Compound & Symmetry & Theory & Remark & Formation enthalpy [eV atom⁻¹] & experiment \\
\hline
Tl$_{2}$MoO$_{2}$F$_{4}$ & #8 & DFT (r2SCAN) & - & -2.27 & - \\
cobalt(IV) fluoride (CoF$_{4}$) & #14 & DFT (r2SCAN) & - & -1.81 & - \\
Sn$_{2}$(SO$_{4}$)F$_{2}$ & #3 & r2SCAN+rVV10 & - & -1.76 & - \\
Y$_{4}$CuFe$_{3}$O$_{12}$ & #2 & r2SCAN+U & - & -2.75 & - \\
UNi$_{2}$Ge$_{2}$ & #139 & DFT (PBEsol) & - & -0.39 & - \\
Zn2NCl & P3m1 & r2SCAN+D3(BJ) & doubtful: it includes the strain energy of another functional's geometry & -0.44 & - \\
MnOF & #88 & DFT (r2SCAN) & - & -2.41 & - \\
Ag8Ge & Cmcm & r2SCAN+rVV10 & - & 0.05 & - \\
TlI-type silver monochloride & - & DFT (PBE) & - & -0.47 & AgCl (Fm-3m): formation enthalpy = -30.36 kcal/mol (298.15 K) \\
NaHgSbSe$_{3}$ & #198 & r2SCAN+rVV10 & - & -0.53 & - \\
YSb3F12 & Cm & r2SCAN+D3 & - & -2.94 & - \\
Li$_{2}$CaC & #225 & r2SCAN+rVV10 & - & 0.46 & - \\
NaBaH$_{3}$ & #167 & DFT (PBE) & - & -0.36 & - \\
MgHfO3 & R3c & DFT-LDA & - & -3.49 & - \\
CsMgAlF$_{6}$ & #74 & DFT (r2SCAN) & - & -3.76 & - \\
Lu$_{6}$MnTl$_{2}$ & #189 & DFT (r2SCAN) & - & -0.23 & - \\